Calculated properties

- monoclinic Sc13Hf15N29 [Cm]: r2SCAN+rVV10 conventional cell volume (Z = 2) 1319 Å³, volume per atom 11.57 Å³
- BaMgF4 [Cmcm]: HSE06 conventional cell volume (24 atoms) 348.1 Å³
- tetragonal ZnGa2SnAs4 [I-42m]: HSE06+D3 cell volume (16 atoms) 371.4 Å³
- rhombohedral CoPdPt2Se6 [R-3]: OFR2 unit cell volume (hexagonal axes) 593.7 Å³, number of formula units Z 3
- monoclinic Al4NPBi2 [Pm]: r2SCAN unit cell volume 176.7 Å³, number of formula units Z 1, volume per atom 22.09 Å³
- monoclinic AsSAt [P21/c]: r2SCAN+rVV10 unit-cell volume (Z = 4) 363.4 Å³
- orthorhombic Cd2Zn5Fe2S10 [Pma2]: r2SCAN+rVV10 cell volume 793.8 Å³, number of atoms in the cell 38
- hexagonal Ni8Sn4AsTe7 [P63mc]: r2SCAN unit cell volume (Z = 2) 838.4 Å³
- tetragonal Mn3Co4Sn [P4/mmm]: PBEsol unit-cell volume 96.08 Å³, number of atoms in the cell 8
- cubic Cs2NaCoC6N6 [Fm-3m]: HSE06 volume of the unit cell 1316 Å³, number of atoms in the cell 64, volume per atom 20.56 Å³
- monoclinic Sn2PtS4Se2 [C2/m]: r2SCAN+D3(BJ) cell volume (Z = 2) 410.7 Å³
- In2GaAlO6 [R3]: PBE cell volume V (hexagonal axes) 342.3 Å³, number of atoms in the cell 30
- zincblende ZnS: r2SCAN+rVV10 cell volume V (Z = 4) 154.7 Å³, volume per atom 19.34 Å³
- tetragonal SrScRh3Sn2 [P4/nmm]: r2SCAN+rVV10 cell volume V 280.8 Å³, number of atoms in the cell 14, volume per atom 20.06 Å³
- Na2PtH6 [P-31m]: r2SCAN unit cell volume (9 atoms) 99.63 Å³, volume per atom 11.07 Å³
- BaGa2TiO6 [P3m1]: r2SCAN volume of the conventional unit cell 951.2 Å³, number of atoms in the cell 80